DFT results

| formula | symmetry | case | method | median mean free path (MFP) of heat-conducting phonons [nm] | κ-weighted median phonon speed [km s⁻¹] | median relaxation time τ of the heat carriers [ps] |
|---|---|---|---|---|---|---|
| YWN3 | C2/c | at 600 K | r²SCAN | 18 | 2.6 | 6.5 |
| Ca4CeN4 | C2/m | at 600 K | r²SCAN | 12 | 3.3 | 3.2 |